DFT results

Compound	Symmetry	Method	Unit cell volume (Z = 2) [Å³]	Volume per atom [Å³]
ScTa2In4	I4/mmm	r²SCAN	295.4	21.10